Simulation summary

1. AgInCuSn [Pmn21]: PBEsol cell volume V (Z = 2) 158.4 Å³
2. CO2 [P6422]: PBEsol unit cell volume 72.87 Å³, number of atoms in the cell 9, volume per atom 8.096 Å³
3. TaMo3 [Cmmm]: PBE unit-cell volume 131.2 Å³, number of atoms in the cell 8, volume per atom 16.40 Å³
4. nickel [P63/mmc]: PET-OMat-S (machine-learned potential) unit-cell volume (4 atoms) 43.16 Å³, volume per atom 10.79 Å³
5. Li18Si3Ge5 [P3m1]: PET-OMat-S (machine-learned potential) unit cell volume 398.7 Å³, number of formula units Z 1
6. LaPt4Cd [P63mc]: r²SCAN volume of the unit cell (12 atoms) 227.4 Å³, volume per atom 18.95 Å³
7. Cd2ZnHgTe4 [Cm]: Stillinger-Weber (force field) unit cell volume (16 atoms) 518.7 Å³, volume per atom 32.42 Å³
8. InGaAl2O6 [R3]: MACE-MPA-0 (machine-learned potential) cell volume V (hexagonal axes) 301.5 Å³, number of formula units Z 3
9. AgSiBO4 [R-3m]: r²SCAN+rVV10 unit cell volume (hexagonal axes, 42 atoms) 476.7 Å³
10. CsYTe3O8 [R-3]: HSE06 unit cell volume (hexagonal axes) 1358 Å³, number of atoms in the cell 78
11. Ti3NbP5 [C2/c]: r²SCAN+rVV10 unit cell volume 1215 Å³, number of formula units Z 8
12. BaSrCu4O6 [C2/m]: HSE06 volume of the unit cell 340.1 Å³, number of formula units Z 2
13. NaDyCu2F8 [I422]: r²SCAN conventional cell volume 293.0 Å³, number of formula units Z 2
14. BaGeTeO6 [P312]: r²SCAN+rVV10 unit-cell volume 130.8 Å³, number of formula units Z 1
15. lithium gallate [Pmc21]: r²SCAN+rVV10 unit cell volume 84.08 Å³, number of formula units Z 2, volume per atom 10.51 Å³
16. Zn2Al [I4/mmm]: r²SCAN volume of the conventional unit cell 268.7 Å³, number of formula units Z 6
17. Ti8C5 [R-3m]: GFN1-xTB (tight binding) unit-cell volume (hexagonal axes, Z = 3) 461.8 Å³
18. Sn2HfTiO6 [Fm-3m]: PBEsol cell volume 513.9 Å³, number of formula units Z 4
19. In5AlN3P3 [P3m1]: PET-OMat-S (machine-learned potential) unit cell volume 239.9 Å³, number of atoms in the cell 12
20. LiYCl4 [P2/c]: r²SCAN+rVV10 unit cell volume (12 atoms) 259.6 Å³
21. LaCu3Al2 [Cmmm]: r²SCAN unit cell volume (12 atoms) 202.2 Å³
22. TiPtAl [P63/mmc]: MS-B86bl conventional cell volume 91.64 Å³, number of formula units Z 2
23. CaVF6 [R-3]: r²SCAN+U cell volume (hexagonal axes) 360.5 Å³, number of formula units Z 3
24. manganese [Pm-3n]: SevenNet-l3i5 (machine-learned potential) unit cell volume 88.48 Å³, number of atoms in the cell 8